First-principles data

SrNi(SeO4)2 [R-3], (0001) surface, ending in half a plane of Sr over O by r2SCAN+U → Sr surface-atom displacement along the outward normal, referenced to the slab center -0.51 Å
BaLaO [P4/nmm], (101) surface, ending in Ba over O by r2SCAN+rVV10 → Ba surface-atom displacement along the outward normal, referenced to the slab center -0.12 Å
half-Heusler YPdSb (100) [F-43m, cubic], top layer a half-occupied layer of Pd, then YSb by r²SCAN → Pd surface-atom displacement along the outward normal, referenced to the slab center -0.44 Å
Pd<sub>2</sub>Be (101) [I4/mmm, tetragonal], top layer Pd, then Be by r²SCAN → Pd surface-atom displacement along the outward normal, referenced to the slab center -0.10 Å
V<sub>4</sub>SiSe<sub>4</sub>S<sub>4</sub> (210) [F-43m, cubic], top layer Se (out of VSe), then S (out of SeS<sub>2</sub>), V, SeS (out of SeS<sub>2</sub>), V (out of VSe) and Si by r²SCAN → Se surface-atom displacement along the outward normal, referenced to the slab center -0.02 Å
SrAu2 [Imma], (011) surface, ending in Au over SrAu by r²SCAN → Au surface-atom displacement along the outward normal, referenced to the slab center -0.27 Å
KNaGeO3 [Pna21], (110) surface, ending in Na over KO by r²SCAN → Na surface-atom displacement along the outward normal, referenced to the slab center -0.14 Å
Ca<sub>5</sub>Si<sub>4</sub> (001) [C2/m, monoclinic], top layer a half-occupied layer of Ca, then CaSi by r²SCAN → Ca surface-atom displacement along the outward normal, referenced to the slab center 0.32 Å
AgMgVO<sub>4</sub> (100) [Pnma, orthorhombic], top layer a half-occupied layer of Mg, then 3 O by r²SCAN → Mg surface-atom displacement along the outward normal, referenced to the slab center -0.97 Å
Y2Mo3O12 [Pba2], (100) surface, ending in O (out of 4 O) over O, half a plane of Y2Mo2O2, 3 O (out of 4 O) and O by r²SCAN → O surface-atom displacement along the outward normal, referenced to the slab center 0.11 Å
K<sub>2</sub>S<sub>2</sub>O<sub>8</sub> (100) [P-1, triclinic], top layer K, then O by r²SCAN → K surface-atom displacement along the outward normal, referenced to the slab center -0.49 Å
MgIr<sub>3</sub>Si<sub>7</sub> (0001) [R-3c, rhombohedral], top layer a half-occupied layer of Mg, then 3 Si by r²SCAN → Mg surface-atom displacement along the outward normal, referenced to the slab center -0.35 Å